Calculated properties

Q: What does GGA-PBE give for ScAl2N3 (No. 156) (ε_[0001] = +1%, uniaxial) (remark: doubtful)?
A: The directionally averaged hole effective mass (harmonic mean) is 1.780 m_e.

Task: estimate the HSE result for Li5AsSe4Br2 (No. 38).
Answer: heat of formation -1.10 eV per atom

Task: estimate the GGA-PBEsol result for NbOs3 (No. 221).
Answer: ξ_clean 51 nm, λ × mean-squared phonon energy 244 meV², relative width of the superconducting gap distribution on the Fermi surface 45 %, λ_L (clean limit) 33 nm and logarithmically averaged phonon energy ħω_log 15.6 meV

Q: What does r2SCAN+U+rVV10 give for molybdenum(III) chloride (MoCl3) (No. 221)?
A: The magnetization M is 0.00 μB/atom.

Q: What does G0W0 with spin-orbit coupling give for Cs2Ba2NH3 (No. 166)?
A: The computed E_gap is 2.07 eV.

Task: estimate the GGA-PBE result for HgZnTe2 (No. 115).
Answer: mass per unit volume 6.57 g/cm3, energy relative to competing phases 13 meV/atom, cohesive energy 1.84 eV per atom and Fermi-level density of states 0.002 per eV per atom

Q: What does PBE+D3(BJ) give for a sheet of Hf3SSe5 (Cm) (1 layer)?
A: The surface ionization energy is 5.54 eV.

Q: What does HSE give for B3 aluminum monophosphide (at 0.5 gigapascals)?
A: The computed direct band gap is 4.252 eV.
Experimentally, AlP (zincblende, F-43m) at ambient pressure has a smallest direct gap of 3.63 eV (4 K, optical).

Q: What does r²SCAN give for In4Hf3O12 (No. 2)?
A: The volume is 12.3 Å^3/atom.

Task: estimate the GGA-PBEsol result for Ti2RuAl (P4/mmm) (on the lattice of Ti2RuCu).
Answer: mean ρ_0 × λ over crystal directions 10.45 10⁻¹⁶ Ω m², in-plane ρλ product 8.868 10⁻¹⁶ Ω m², ρλ figure of merit for c-axis transport 16.26 10⁻¹⁶ Ω m², Poisson's ratio (Voigt–Reuss–Hill average) 0.345, longitudinal wave velocity of the polycrystalline aggregate 6.737 km/s and polycrystalline transverse sound velocity 3.275 km/s

Task: estimate the GGA-PBEsol result for zinc-blende BP (F-43m).
Answer: bulk elastic modulus 169 GPa
As measured, BP (F-43m) has a bulk modulus of 173 GPa.

Task: estimate the r²SCAN result for Eu2ZrNb2O10 (No. 15) (remark: the magnetic order is undecided).
Answer: magnetization M 0.00 μB/atom